Task: estimate the PBE result for cesium hexachlorohafnate (space group Fm3̄m).
Answer: unit-cell volume 1241 Å³ and number of formula units Z 4

Task: estimate the r2SCAN+rVV10 result for Ca₂KO₄Sc (space group Cmmm).
Answer: unit cell volume (Z = 2) 216.3 Å³